{"compound": "LaRuGe", "space_group": "P4/nmm", "method": "r2SCAN+SOC", "volume of the conventional unit cell (6 atoms) [Å³]": 133.1}
{"compound": "orthorhombic BaMo2O5(SeO3)2", "space_group": "Cmc21", "method": "r²SCAN", "unit-cell volume (Z = 4) [Å³]": 993.3, "volume per atom [Å³]": 15.52}
{"compound": "orthorhombic SrCoMnN2", "space_group": "Cmcm", "method": "r²SCAN", "unit cell volume [Å³]": 277.0, "number of formula units Z": 4, "volume per atom [Å³]": 13.85}
{"compound": "BaMgAg2", "space_group": "R-3m", "method": "AM05", "cell volume (hexagonal axes) [Å³]": 333.0, "number of atoms in the cell": 12}